First-principles data

Pm-3m SrTl(110)/Pm-3m NbO(100) stack by r²SCAN+rVV10 → work of separation 1.80 J/m², shortest distance across 2.92 Å, contact potential -0.24 eV
Sr2Pt8Ge [Amm2] by r²SCAN → width of hyperbolic range 0.00 eV, mean interband ε2 from 800 to 2500 nm 45